[mBEEF] monoclinic Cu2SbTe3(010) surface (space group Cc, monoclinic), thickness t = 22.0 Å: density of states within about 0.2 eV of the Fermi energy = 0.516 states/eV per atom